Computed values

With rev-vdW-DF2, we obtain for Sn2HfSiO6 (R3) a me* of 0.99 m₀. With r2SCAN+rVV10, we obtain for SrSmInBr6 (P-31c) a me* of 1.40 m₀. Calculations on In4SnS4 (Pa-3) (on the lattice of In4SnSe4) with HSE06 yield a me* of 0.17 m₀. With HSE06, we obtain for FrRbK2OCl2 (I4mm) a me* of 0.42 m₀. Calculations on KRhHCl6 (P1) with r2SCAN+rVV10 yield a me* of 2.10 m₀. With r2SCAN, we obtain for Na3In3HfS8 (R-3m) a me* of 0.55 m₀. Calculations on MgZn2Cl6 (C2/m) (-1.5% biaxial strain in the (001) plane) with vdW-DF-cx yield a me* of 0.45 m₀. Calculations on Ba3ZnTiWO9 (P6_3mc) with r2SCAN yield a me* of 1.70 m₀. Calculations on LaPuN3 (P-1) with r2SCAN yield a me* of 1.60 m₀. Calculations on CS2 (Cmce) with r2SCAN+D3(BJ) (remark: doubtful) yield a me* of 1.54 m₀. With SCAN, we obtain for CoTeCl (P2_1/m) a me* of 0.85 m₀. Calculations on LaH2I (P-3m1) with MS-PBEl yield a me* of 1.10 m₀. With r2SCAN, we obtain for Cs2Pb3 (C2/c) a me* of 0.63 m₀. Calculations on CsAt2F (P4/mmm) with r2SCAN+rVV10 yield a me* of 0.31 m₀. Calculations on RbMnICl6 (Cm) with r2SCAN+U+rVV10 yield a me* of 1.30 m₀. Calculations on chalcopyrite magnesium silicon phosphide (I-42d) with r2SCAN yield a me* of 0.36 m₀. Calculations on Zn2TiON2 (Cmc2_1) with r2SCAN yield a me* of 1.40 m₀. With LDA, we obtain for RbTaSI2Cl2 (C2) (remark: doubtful) a me* of 1.47 m₀. Calculations on Pr(HF)(BF4)2F (P2_1/m) with r2SCAN yield a me* of 3.90 m₀. Calculations on LaBiFeAlO6 (R3) with HSE03 (remark: not the ground state) yield a me* of 0.89 m₀. Calculations on Ca6Si2SO (C2/m) with PBEsol+D3(BJ) yield a me* of 0.20 m₀. Calculations on FeSi2 (iron disilicide) (Cmce) (-2% biaxial strain in the (010) plane) with r2SCAN (remark: doubtful: two programs disagree under PBEsol) yield a me* of 5.01 m₀. Calculations on C14H26N4O10 (P-1) with r2SCAN+rVV10 yield a me* of 43.00 m₀. With LDA (VWN), we obtain for KNaCu2Te2 (P-3m1) a me* of 0.08 m₀. With r2SCAN+rVV10, we obtain for (H3O)CdCl3 (Pnma) a me* of 0.45 m₀. With HSE06, we obtain for Ba2La2O5 (P4/mmm) a me* of 0.41 m₀. With HSE06, we obtain for K2TeCl4 (I4/mmm) a me* of 0.75 m₀. Calculations on Zn4SSe2Te (Amm2) with MS0 yield a me* of 0.14 m₀. Calculations on Zn2SiTe4 (I-42m) with r2SCAN yield a me* of 0.57 m₀. With r2SCAN, we obtain for CoGa2S4 (cobalt thiogallate) (I-42m) a me* of 3.00 m₀. As measured, SiO2 (amorphous) has an electron mass of 0.5 m_e (film, tunnelling effective mass, thermally grown thin oxide, Fowler-Nordheim tunnelling). Calculations on beta-tridymite silica (+0.75% shear strain between [11-20] and [0001]) with r2SCAN yield a me* of 0.60 m₀. Calculations on Mg2Cd2ZnS5 (Imm2) with vdW-DF-cx yield a me* of 0.19 m₀.